r2SCAN run on Sc8Ru2Al (Imm2) finished: resistivity times mean free path along worst axis = 56.6 ×10⁻¹⁶ Ω m²